First-principles data

r²SCAN+rVV10 predicts that NaCuHfSe₃ [Cmcm] has a unit cell volume (24 atoms) of 511.7 Å³.
GAM gives AgBSe2 [C2/m] a conventional cell volume of 367.7 Å³ and a number of formula units Z of 4.